DFT results

Calculations on a neutral Cu vacancy in SrCaCu2P2 in P-3m1 (24-atom cell) with r²SCAN-L yield a density of states within about 0.4 eV of the Fermi level of 0.173 states/eV per atom.

With AM05, we obtain for hexagonal SnSc6Mg in P-6m2 a density of states within about 0.4 eV of the Fermi level of 1.440 states/eV per atom.